Calculated properties

We ran HSE12s on Pt3Co (C2/m) and found that its calculated band gap is 0.00 eV.